Calculated properties

According to PBEsol, rhombohedral barium bismuthate (#148) has a cell volume (hexagonal axes) of 491.8 Å³ and a number of atoms in the cell of 30.